{"compound": "NpNaCs2F6", "space_group": "Fm-3m", "method": "r²SCAN+U", "unit-cell volume [Å³]": 784.8, "number of formula units Z": 4}
{"compound": "RhNaCs2F6", "space_group": "Fm-3m", "method": "r²SCAN", "volume of the conventional unit cell (Z = 4) [Å³]": 664.7}
{"compound": "In7P3Sb4", "space_group": "Imm2", "method": "MACE-MPA-0 (machine-learned potential)", "cell volume V (Z = 2) [Å³]": 888.5, "volume per atom [Å³]": 31.73}
{"compound": "SnZnCe", "space_group": "P6_3/mmc", "method": "r²SCAN", "unit cell volume [Å³]": 306.2, "number of atoms in the cell": 12}
{"compound": "CaGeSe2", "space_group": "R-3m", "method": "r²SCAN+rVV10", "conventional cell volume (hexagonal axes) [Å³]": 290.8, "number of atoms in the cell": 12, "volume per atom [Å³]": 24.23}
{"compound": "V6NbTa3Ge2", "space_group": "P3m1", "method": "r²SCAN", "volume of the unit cell [Å³]": 179.2, "number of formula units Z": 1}
{"compound": "LiZrSiAs", "space_group": "P4/nmm", "method": "MACE-MPA-0 (machine-learned potential)", "unit cell volume [Å³]": 134.1, "number of formula units Z": 2}
{"compound": "ZrSc5N4", "space_group": "C2/m", "method": "r²SCAN", "conventional cell volume (Z = 2) [Å³]": 282.6, "volume per atom [Å³]": 14.13}